Within MACE-MPA-0 (machine-learned potential), intermetallic V₄IrNi₃ [R3̄m, no. 166] is found to have a unit-cell volume (hexagonal axes, 24 atoms) of 309.3 Å³ and a volume per atom of 12.89 Å³.

Ga₄NP₂As [I4̄2m, no. 121] was studied in vdW-DF-cx, where its unit-cell volume (16 atoms) equals 290.2 Å³.

intermetallic Li₂Hg₃ [I2₁3, no. 199] was studied in r2SCAN, where its unit-cell volume equals 428.8 Å³ and its number of formula units Z equals 4.

Within PBE, InAlO3 [P63/mmc] is found to have a unit-cell volume of 114.1 Å³, a number of atoms in the cell of 10 and a volume per atom of 11.41 Å³.